First-principles data

At the PBEsol+DMFT level, tetragonal VTaSi2P2 (space group P4mm) shows a coefficient of the T-linear term in the electronic heat capacity of 3.942 mJ/(mol K²).

At the PBEsol+DMFT level, LaCoGeN (space group P4/nmm) shows a coefficient of the T-linear term in the electronic heat capacity of 4.928 mJ/(mol K²).

According to PBEsol+DMFT, V2Cr3Fe (space group R-3m) has a coefficient of the T-linear term in the electronic heat capacity of 32.784 mJ/(mol K²).

At the PBEsol+DMFT level, the (101) face of tetragonal Mn2BaC2 (space group I4/mmm) (10.2 Å slab) shows a coefficient of the T-linear term in the electronic heat capacity of 31.260 mJ/(mol K²).

At the PBEsol+DMFT level, tetragonal Ag3Ti2 (space group I4/mmm) (at 15 gigapascals) shows a coefficient of the T-linear term in the electronic heat capacity of 21.610 mJ/(mol K²).

At the PBEsol+DMFT level, tetragonal RuTa shows a coefficient of the T-linear term in the electronic heat capacity of 4.982 mJ/(mol K²).

At the PBEsol+DMFT level, RuIrNi3Al5 (space group P4mm) shows a coefficient of the T-linear term in the electronic heat capacity of 11.68 mJ/(mol K²).

At the PBEsol+DMFT level, hexagonal CoRh2Mo3 (space group P-6m2) shows a coefficient of the T-linear term in the electronic heat capacity of 21.564 mJ/(mol K²).

According to PBEsol+DMFT, tetragonal Cd2CuTi2Zr (space group I4/mmm) has a coefficient of the T-linear term in the electronic heat capacity of 27.552 mJ/(mol K²).

At the PBEsol+DMFT level, trigonal Al2Co2Si (space group P-3m1) (uniaxial ε_[0001] = +2%, ε⊥ = 0) shows a coefficient of the T-linear term in the electronic heat capacity of 8.910 mJ/(mol K²).

At the PBEsol+DMFT level, orthorhombic VNiO4 (space group Imma) (+1.2% (001) biaxial strain) shows a coefficient of the T-linear term in the electronic heat capacity of 26.070 mJ/(mol K²).

At the PBEsol+DMFT level, tetragonal FeRhSr2Si2 (space group P-4m2) shows a coefficient of the T-linear term in the electronic heat capacity of 16.326 mJ/(mol K²).

At the PBEsol+DMFT level, TiTa2CN2 (space group P3m1) shows a coefficient of the T-linear term in the electronic heat capacity of 13.116 mJ/(mol K²).

According to PBEsol+DMFT, tetragonal GaCu2AuS4 (space group I-42m) (-2% (001) biaxial strain) has a coefficient of the T-linear term in the electronic heat capacity of 16.272 mJ/(mol K²).

According to PBEsol+DMFT, rhombohedral Au6Nb2Ta (space group R-3m) (at 8 gigapascals) has a coefficient of the T-linear term in the electronic heat capacity of 6.696 mJ/(mol K²).

According to PBEsol+DMFT, Ba2Ti2O5 (space group Pmmm) has a coefficient of the T-linear term in the electronic heat capacity of 21.393 mJ/(mol K²).

At the PBEsol+DMFT level, tetragonal IrFeZr2 (space group P4/mmm) shows a coefficient of the T-linear term in the electronic heat capacity of 23.952 mJ/(mol K²).

According to PBEsol+DMFT, tetragonal GaCoMnW (space group I4/mmm) has a coefficient of the T-linear term in the electronic heat capacity of 11.880 mJ/(mol K²).

At the PBEsol+DMFT level, NiPtAu2 (space group P2/m) shows a coefficient of the T-linear term in the electronic heat capacity of 13.464 mJ/(mol K²).

According to PBEsol+DMFT, CuVO3 (space group Cmcm) has a coefficient of the T-linear term in the electronic heat capacity of 28.520 mJ/(mol K²).

According to PBEsol+DMFT, orthorhombic Co2Ca2SiN (space group Immm) ((010) biaxial strain, ε∥ = -1.5%, ε⊥ = 0) has a coefficient of the T-linear term in the electronic heat capacity of 10.872 mJ/(mol K²).

At the PBEsol+DMFT level, hexagonal Sn2InFe3 (space group P6/mmm) (at 8 gigapascals) shows a coefficient of the T-linear term in the electronic heat capacity of 178.14 mJ/(mol K²).

At the PBEsol+DMFT level, tetragonal InIr2Ti (space group I4/mmm) shows a coefficient of the T-linear term in the electronic heat capacity of 2.748 mJ/(mol K²).

According to PBEsol+DMFT, tetragonal MoTaHf2C4 (space group I4/mmm) has a coefficient of the T-linear term in the electronic heat capacity of 6.328 mJ/(mol K²).